Ga2 In1 Pd8 (C2/m, No. 12); DFT-r2SCAN; D(EF): 0.36 per eV per atom
Ag3 Bi1 O3 (I41, No. 80), Bi-on-Ag antisite (Bi_Ag), 8b (0.03, 0.59, 0.12); r2SCAN with HSE06 band edges (remark: further charges may be stable); ZPL position for hole capture by a center of charge 0: 1.73 eV; lattice reorganization energy λ (h⁺ capture, initial q = 0): 0.98 eV; ⟨ħω⟩ (h⁺ capture, initial q = 0): 17 meV; classical barrier for nonradiative hole capture in charge state 0: 0.14 eV; emission peak energy for radiative hole capture in charge state 0: 0.75 eV; photoluminescence linewidth at 300 K for recombination of a valence-band hole with the defect in charge state 0: 0.54 eV
ordered VW0.5Mo0.5 (F-43m, No. 216); DFT-r2SCAN (remark: metallic, and in good metals electrons carry most of the heat); B/G: 3.83; longitudinal speed of sound: 5.49 km s⁻¹; transverse sound velocity: 2.42 km s⁻¹; Debye velocity: 2.73 km s⁻¹; θ_Debye: 333 K; minimum phonon thermal conductivity: 0.97 W/m-K
Ir2 S5 Zn1 (P21/m, No. 11); r2SCAN+rVV10; average volume per atom: 18 A^3/atom
Fe1 Nb3 Se6 (P6322, No. 182); DFT-r2SCAN; density: 6.59 g/cm^3; energy above the lowest-energy combination of other phases: 5 meV/atom; atomization energy per atom: 4.84 eV per atom; D(EF): 0.49 per eV per atom
La2C2Cl (C2/c); DFT-r2SCAN; mean atoms-in-molecules (AIM) basin volume for La: 22.8 Å^3; mean atoms-in-molecules (AIM) basin volume for C: 15.1 Å^3; mean atoms-in-molecules (AIM) basin volume for Cl: 29.8 Å^3
Al2 Ga1 N3 (Cm, No. 8), N-on-Ga antisite (N_Ga), position 2a, x/a = 0, y/b = 0, z/c = 0; r2SCAN with HSE06 band edges; emission linewidth at 300 K for electron capture by the +1 charge state: 0.58 eV
Co1 Cr1 Mn2 (Fm-3m, No. 225), +0.8% (110) biaxial strain; DFT-r2SCAN; DOS within ~0.2 eV of EF: 1.074 states/eV per atom; avg. Fermi velocity vF: 1.897 10⁵ m/s; spin polarisation near the Fermi level: 68.86 %; maximum spin magnetic moment on a single atom: 3.401 μ_B; M_orb for the most magnetic atomic species: 0.010 μ_B; energy difference ΔE with respect to the unstrained lattice: 0.234 meV/atom
ZnGaAlTe4 (I-4); DFT-HSE06; calculated direct gap Eg^dir: 2.04 eV
Dy1 Mn2 (Cmcm, No. 63); DFT-r2SCAN; single-crystal elastic constant C11: 120 GPa; single-crystal elastic constant C12: 29.0 GPa; single-crystal elastic constant C13: 15.2 GPa; single-crystal elastic constant C22: 103 GPa; single-crystal elastic constant C23: 26.9 GPa; single-crystal elastic constant C33: 125 GPa
TmAu(110)/SrBi2O4(100) junction; r2SCAN+rVV10; shortest interatomic distance across the interface: 2.10 Å; dipole potential step across the interface: 1.48 eV
2H-copper scandium oxide (P63/mmc, No. 194), electrons; HSE06 + spin-orbit coupling; Seebeck coefficient (1e+18 cm⁻³ doping, 300 K): -576 uV/K; Seebeck coefficient (1e+19 cm⁻³ doping, 300 K): -379 uV/K; Seebeck coefficient (1e+20 cm⁻³ doping, 300 K): -192 uV/K; Seebeck coefficient (1e+21 cm⁻³ doping, 300 K): -74 uV/K
ordered AgIn0.5Ga0.5S2 (I-4, No. 82); DFT-r2SCAN (remark: signs depend on the cell's orientation); second-order NLO tensor element d14: 15.2 pm/V; second-order NLO tensor element d31: -11.9 pm/V
Mn1 Nb2 Ru1 (Fm-3m, No. 225); DFT-PBEsol; lowest zone-center optical phonon frequency (negative if imaginary): 180.2 1/cm
Ge2 Ni1 Ti2 (C2/m, No. 12); DFT-r2SCAN; B0: 154 GPa
Zn2SnO4(101) [spinel (111)]/ilmenite-type CaSnO3(01-12) junction; r2SCAN+rVV10; ideal work of separation (W_sep): 1.66 J m-2; shortest interatomic distance across the interface: 1.93 Å; dipole potential step across the interface: -0.13 eV